Simulation summary

derived from HSE06, and from the study of self-trapping (r2SCAN+rVV10, with the carrier's self-interaction removed), with any spin-orbit correction run on NaSrAlH2F4 (P3) finished: calculated band gap, with any spin-orbit shift, less the depth of the self-trapped hole's level = 0.98 eV